Ca3Ti2Si4O14 [C2/c, #15]
functional: r²SCAN+U
electrons per atom (filled shells, Ti 3d): 2.1
band centre from the valence band top (filled shells, Ti 3d): -3.25 eV
electrons per atom (filled shells, Si 3p): 0.9
band centre from the valence band top (filled shells, Si 3p): -7.64 eV
electrons per atom (filled shells, O 2p): 5.2
band centre from the valence band top (filled shells, O 2p): -5.66 eV

Rb4BiPu3O12 [P-1, #2]
functional: r²SCAN+U
electrons per atom (filled shells, Rb 4p): 5.9
band centre from the valence band top (filled shells, Rb 4p): -9.49 eV
electrons per atom (filled shells, Bi 6s): 1.7
band centre from the valence band top (filled shells, Bi 6s): -8.30 eV
electrons per atom (filled shells, Bi 6p): 1.3
band centre from the valence band top (filled shells, Bi 6p): -3.78 eV

SrCa2Mg2In2 [R-3m, #166]
functional: r2SCAN
electrons per atom (filled shells, In 5s): 1.6
band centre from the Fermi level (filled shells, In 5s): -5.40 eV
electrons per atom (filled shells, In 5p): 4.0
band centre from the Fermi level (filled shells, In 5p): -1.28 eV

MgCd2NpO6 [P21/c]
functional: r²SCAN+U
electrons per atom (filled shells, O 2p): 4.9
band centre from the valence band top (filled shells, O 2p): -2.15 eV

RbNTeO3F4 [P-1]
functional: r2SCAN
electrons per atom (filled shells, Te 5p): 1.5
band centre from the valence band top (filled shells, Te 5p): -4.92 eV
electrons per atom (filled shells, O 2p): 4.5
band centre from the valence band top (filled shells, O 2p): -2.98 eV
electrons per atom (filled shells, F 2p): 5.6
band centre from the valence band top (filled shells, F 2p): -3.54 eV

CaY2Mg6 [P6/mmm, #191]
functional: r2SCAN
electrons per atom (filled shells, Y 4d): 2.6
band centre from the Fermi level (filled shells, Y 4d): -1.13 eV

ScIrAl [P-62m, #189]
functional: r2SCAN
electrons per atom (filled shells, Sc 3d): 1.8
band centre from the Fermi level (filled shells, Sc 3d): -2.59 eV
electrons per atom (filled shells, Ir 5d): 8.2
band centre from the Fermi level (filled shells, Ir 5d): -2.98 eV
electrons per atom (filled shells, Al 3p): 2.2
band centre from the Fermi level (filled shells, Al 3p): -3.52 eV

Au3Sb [Cmcm, #63]
functional: r2SCAN
electrons per atom (filled shells, Au 5d): 9.7
band centre from the Fermi level (filled shells, Au 5d): -4.52 eV
electrons per atom (filled shells, Sb 5s): 1.9
band centre from the Fermi level (filled shells, Sb 5s): -9.33 eV
electrons per atom (filled shells, Sb 5p): 3.4
band centre from the Fermi level (filled shells, Sb 5p): -4.08 eV

PdTeS [C2/m, #12]
functional: r2SCAN
electrons per atom (filled shells, Pd 4d): 9.0
band centre from the Fermi level (filled shells, Pd 4d): -3.75 eV
electrons per atom (filled shells, Te 5s): 1.9
band centre from the Fermi level (filled shells, Te 5s): -11.77 eV
electrons per atom (filled shells, Te 5p): 4.1
band centre from the Fermi level (filled shells, Te 5p): -3.43 eV

Pd5ZnSi [P4/mmm]
functional: r2SCAN
electrons per atom (filled shells, Pd 4d): 9.4
band centre from the Fermi level (filled shells, Pd 4d): -2.80 eV
electrons per atom (filled shells, Zn 3d): 10
band centre from the Fermi level (filled shells, Zn 3d): -6.91 eV
electrons per atom (filled shells, Si 3p): 2.6
band centre from the Fermi level (filled shells, Si 3p): -4.28 eV

C10H9NO6Zn [P-1, #2]
functional: r²SCAN+rVV10
electrons per atom (filled shells, N 2p): 4.1
band centre from the valence band top (filled shells, N 2p): -6.89 eV
electrons per atom (filled shells, H 1s): 0.7
band centre from the valence band top (filled shells, H 1s): -5.94 eV
electrons per atom (filled shells, Zn 3d): 9.9
band centre from the valence band top (filled shells, Zn 3d): -4.26 eV

La2Au4Ga3Al [P-4m2, #115]
functional: r2SCAN
electrons per atom (filled shells, Ga 4s): 1.3
band centre from the Fermi level (filled shells, Ga 4s): -6.59 eV
electrons per atom (filled shells, Ga 4p): 2.4
band centre from the Fermi level (filled shells, Ga 4p): -2.98 eV
electrons per atom (filled shells, Al 3p): 2.2
band centre from the Fermi level (filled shells, Al 3p): -3.16 eV

C16H24N6O6S2 [P-1, #2]
functional: r²SCAN+rVV10
electrons per atom (filled shells, C 2p): 2.8
band centre from the valence band top (filled shells, C 2p): -4.34 eV
electrons per atom (filled shells, H 1s): 0.6
band centre from the valence band top (filled shells, H 1s): -6.22 eV
electrons per atom (filled shells, O 2p): 4.9
band centre from the valence band top (filled shells, O 2p): -3.04 eV

Cu2AlSe2S [Cc, #9]
functional: r2SCAN
electrons per atom (filled shells, Cu 3d): 9.6
band centre from the Fermi level (filled shells, Cu 3d): -2.11 eV
electrons per atom (filled shells, Al 3p): 1.7
electrons per atom (filled shells, Se 4p): 4.7
band centre from the Fermi level (filled shells, Se 4p): -3.36 eV
electrons per atom (filled shells, S 3p): 4.9

Sc4SnC2S [P-6m2, #187]
functional: r2SCAN
electrons per atom (filled shells, C 2p): 3.5
band centre from the Fermi level (filled shells, C 2p): -2.05 eV
electrons per atom (filled shells, S 3p): 4.8
band centre from the Fermi level (filled shells, S 3p): -4.16 eV

La3CoSb [Pm-3m, #221]
functional: r²SCAN+rVV10
electrons per atom (filled shells, La 5d): 2.3
band centre from the Fermi level (filled shells, La 5d): -2.23 eV
electrons per atom (filled shells, La 4f): 0.2
band centre from the Fermi level (filled shells, La 4f): -1.75 eV
electrons per atom (filled shells, Co 3d): 7.9
band centre from the Fermi level (filled shells, Co 3d): -2.55 eV

PuReB4 [Pbam, #55]
functional: r2SCAN
electrons per atom (filled shells, Pu 6d): 2.4
band centre from the Fermi level (filled shells, Pu 6d): -4.60 eV
electrons per atom (filled shells, Pu 5f): 5.2
band centre from the Fermi level (filled shells, Pu 5f): -1.03 eV
electrons per atom (filled shells, Re 5d): 5.6
band centre from the Fermi level (filled shells, Re 5d): -3.34 eV

C13H10N2O8 [P-1]
functional: r²SCAN+rVV10
electrons per atom (filled shells, N 2p): 3.6
band centre from the valence band top (filled shells, N 2p): -5.97 eV

CsH3P2O6 [P-1, #2]
functional: r2SCAN
electrons per atom (filled shells, Cs 5p): 6.0
band centre from the valence band top (filled shells, Cs 5p): -5.86 eV
electrons per atom (filled shells, H 1s): 0.4
band centre from the valence band top (filled shells, H 1s): -7.80 eV
electrons per atom (filled shells, P 3p): 1.5
band centre from the valence band top (filled shells, P 3p): -5.34 eV

La3SbS6 [Cmc21]
functional: r²SCAN+rVV10
electrons per atom (filled shells, S 3p): 4.7
band centre from the valence band top (filled shells, S 3p): -2.20 eV

La2Pd4SnGe3 [P-4m2]
functional: r2SCAN
electrons per atom (filled shells, Sn 5s): 1.3
band centre from the Fermi level (filled shells, Sn 5s): -7.66 eV
electrons per atom (filled shells, Sn 5p): 2.6
band centre from the Fermi level (filled shells, Sn 5p): -3.20 eV
electrons per atom (filled shells, Ge 4s): 1.4
band centre from the Fermi level (filled shells, Ge 4s): -8.78 eV

Sr8TlIn2 [C2/m]
functional: r2SCAN
electrons per atom (filled shells, In 5p): 3.8
band centre from the Fermi level (filled shells, In 5p): -0.96 eV

CePt2Si2 [P4/nmm, #129]
functional: r2SCAN
electrons per atom (filled shells, Si 3p): 2.8
band centre from the Fermi level (filled shells, Si 3p): -4.01 eV

K2Hf(BO3)2 [R-3m]
functional: r2SCAN
electrons per atom (filled shells, O 2p): 5.0
band centre from the valence band top (filled shells, O 2p): -2.95 eV

LaCoZr2N4 [Cmcm, #63]
functional: r2SCAN
electrons per atom (filled shells, Zr 4d): 2.2
band centre from the Fermi level (filled shells, Zr 4d): -4.02 eV
electrons per atom (filled shells, N 2p): 4.1
band centre from the Fermi level (filled shells, N 2p): -4.11 eV

MnFeB [P-1, #2]
functional: r2SCAN
electrons per atom (filled shells, Mn 3d): 5.7
band centre from the Fermi level (filled shells, Mn 3d): -2.93 eV
electrons per atom (filled shells, Fe 3d): 6.7
band centre from the Fermi level (filled shells, Fe 3d): -2.89 eV
electrons per atom (filled shells, B 2p): 2.8
band centre from the Fermi level (filled shells, B 2p): -4.83 eV

RaAmO3 [R-3c, #167]
functional: r2SCAN
electrons per atom (filled shells, Am 6d): 1.5
band centre from the valence band top (filled shells, Am 6d): -3.82 eV
electrons per atom (filled shells, Am 5f): 6.0
band centre from the valence band top (filled shells, Am 5f): -1.25 eV
electrons per atom (filled shells, O 2p): 4.9
band centre from the valence band top (filled shells, O 2p): -2.98 eV

HfCoPd2 [P4/mmm, #123]
functional: r2SCAN
electrons per atom (filled shells, Hf 5d): 2.9
band centre from the Fermi level (filled shells, Hf 5d): -3.28 eV
electrons per atom (filled shells, Co 3d): 7.8
band centre from the Fermi level (filled shells, Co 3d): -1.90 eV
electrons per atom (filled shells, Pd 4d): 9.2
band centre from the Fermi level (filled shells, Pd 4d): -3.92 eV

C22H10Br2F4 [P-1, #2]
functional: r²SCAN+rVV10
electrons per atom (filled shells, F 2p): 5.1
band centre from the valence band top (filled shells, F 2p): -6.96 eV

Ba3GaN3 [P63/m, #176]
functional: r2SCAN
electrons per atom (filled shells, Ba 5p): 5.9
band centre from the valence band top (filled shells, Ba 5p): -12.29 eV
electrons per atom (filled shells, Ga 4s): 1.0
band centre from the valence band top (filled shells, Ga 4s): -7.39 eV
electrons per atom (filled shells, Ga 4p): 1.3
band centre from the valence band top (filled shells, Ga 4p): -2.32 eV

NiPtGa6 [C2/m, #12]
functional: r2SCAN
electrons per atom (filled shells, Ni 3d): 8.9
band centre from the Fermi level (filled shells, Ni 3d): -2.42 eV
electrons per atom (filled shells, Pt 5d): 8.9
band centre from the Fermi level (filled shells, Pt 5d): -4.20 eV
electrons per atom (filled shells, Ga 4s): 1.1
band centre from the Fermi level (filled shells, Ga 4s): -6.58 eV

CrFe2Zn [Cmm2, #35]
functional: r2SCAN
electrons per atom (filled shells, Cr 3d): 5.3
band centre from the Fermi level (filled shells, Cr 3d): -2.01 eV
electrons per atom (filled shells, Fe 3d): 6.8
band centre from the Fermi level (filled shells, Fe 3d): -2.60 eV
electrons per atom (filled shells, Zn 3d): 9.9
band centre from the Fermi level (filled shells, Zn 3d): -7.74 eV